AgAuIn4 (P-3m1), 2 + 2 superlattice | SOGGA (remark: doubtful: it includes the strain energy of another functional's geometry) | formation energy -0.03 eV/atom
La3PdPt3 (Imm2, No. 44) | r²SCAN | formation energy -1.14 eV/atom
AgAuSnO2 (C2/c, No. 15) | SevenNet-l3i5 (machine-learned potential) | formation energy -0.56 eV/atom
CaCu5V2O12 (C2, No. 5) | r²SCAN | formation energy -1.58 eV/atom
HfZrN2 (R-3m) | r²SCAN | formation energy -1.97 eV/atom
Sc2Pd2Si3 (Cmcm) | r²SCAN | formation energy -0.88 eV/atom
BaGaBi2 (I4/mmm) | r²SCAN+rVV10 | formation energy -0.56 eV/atom
CuHg2GaS4 (Aem2, No. 39) | SevenNet-l3i5 (machine-learned potential) | formation energy -0.35 eV/atom
Hf6Al3C2N (C2/m) | r²SCAN | formation energy -0.89 eV/atom
Co3Sn2S2 (R-3m, No. 166) | vdW-DF2 | formation energy -0.23 eV/atom
Fe5Ir7 (I-4m2, No. 119) | r²SCAN | formation energy -0.08 eV/atom
Bi2FeO6 (P42/mnm) | r²SCAN+rVV10 | formation energy -1.19 eV/atom
RbCu4F8 (C2/m, No. 12) | r²SCAN+U | formation energy -1.92 eV/atom
Li2WF6 (P312) | RPA@r²SCAN | formation energy -2.67 eV/atom
BAl4Sb5 (I-4, No. 82) | MACE-MPA-0 (machine-learned potential) | formation energy 0.00 eV/atom
NaAgSnBr6 (P312, No. 149) | r²SCAN+rVV10 | formation energy -0.89 eV/atom
NiMo2O7 (C2) | r²SCAN+U+rVV10 | formation energy -1.69 eV/atom
LaLuNb2O8 (Cm) | GGA-PBEsol | formation energy -3.12 eV/atom
TiMo2TaSi4 (Pmm2) | PET-OMAD-S (machine-learned potential) | formation energy -0.40 eV/atom
Sc3AsTe2 (C2/c, No. 15) | r²SCAN | formation energy -1.42 eV/atom
MgCoTeO6 (P-31c, No. 163) | r²SCAN+U | formation energy -1.54 eV/atom
rock-salt TiN (Fm-3m, No. 225) | vdW-DF-cx | formation energy -1.97 eV/atom [expt.: formation enthalpy -338 kJ/mol (cubic, 298 K)]
NaSrVF6 (P312, No. 149) | r²SCAN+U | formation energy -3.52 eV/atom
Li3TaSSe3 (R3m, No. 160) | PET-MAD-S 1.6+D3(BJ) (machine-learned potential) | formation energy -1.20 eV/atom
Ba2MnSe3 (Cmcm, No. 63) | r²SCAN+rVV10 | formation energy -1.86 eV/atom
AgAuF4 (Fddd, No. 70) | r²SCAN | formation energy -1.25 eV/atom
Sr3Co2RuO9 (P1, No. 1) | r²SCAN+U | formation energy -2.04 eV/atom
Au3BiSe4 (C2/m, No. 12) | HSE (remark: doubtful: it includes the strain energy of another functional's geometry) | formation energy -0.08 eV/atom
Rb2KCrI6 (R-3, No. 148) | r²SCAN+U+rVV10 | formation energy -1.21 eV/atom
CdZn5S4Te2 (Cm, No. 8) | HSE | formation energy -0.77 eV/atom
Cd4Hg2SSe5 (P3m1, No. 156) | r²SCAN | formation energy -0.59 eV/atom
ZrNi4Sn (F-43m) | r²SCAN | formation energy -0.36 eV/atom